Simulation summary

[DFT-HSE06] Ge4SeTe3 (Cm): computed largest gap near EF = 0.694 eV, computed gap between the highest occupied and lowest unoccupied levels = 0.694 eV
[DFT-HSE06] double perovskite Sr2AlNbO6, Cu at the Nb position (Cu_Nb), 1 in every 4 substituted: computed largest gap near EF = 3.400 eV, computed gap between the highest occupied and lowest unoccupied levels = 0.881 eV
[DFT (LDA)] SrSnO3 (C2221), neutral Sr vacancy (5-fold site), 40-atom cell: computed largest gap near EF = 1.447 eV, computed gap between the highest occupied and lowest unoccupied levels = 0.000 eV [experiment: undoped SrSnO3 (perovskite, Pnma): optical gap 4.06 eV]